First-principles data

Calculations on BaLa$_{5}$In$_{4}$ in P4/mmm with r2SCAN yield a ΔE$_{f}$ of -0.47 eV per atom. Calculations on NaTi$_{2}$Cl$_{6}$ in C2/m with r2SCAN+U shifted to the HSE06 gap yield a refractive index n$_{b}$ at 589 nm of 1.16, a refractive index at 589 nm at 15° to the c axis of 1.84 and a principal refractive index at 589 nm (15° from a) of 1.87.